Simulation summary

DFT (r2SCAN) predicts that the (112) surface of LaAu3In4 (space group P4/mmm) (ending in Au over 2 In) has a γ_surf of 0.74 J m-2.